Computed values

[PBEsol, harmonic] OsNbSb in F-43m, element: Sb: root-mean-square displacement of Sb along one axis at 298 K by PBEsol = 0.061 Å
[PBEsol, harmonic] half-Heusler MgLiSb, element: Sb: root-mean-square displacement of Sb along one axis at 298 K by PBEsol = 0.103 Å